Calculated properties

In2GaAlS5O (space group Cm) was studied in SevenNet-l3i5 (machine-learned potential), where its cell volume equals 399.6 Å³, its number of formula units Z equals 2 and its volume per atom equals 19.98 Å³. cubic Li2Eu (space group Fd-3m) was studied in PBEsol, where its cell volume (Z = 8) equals 637.6 Å³.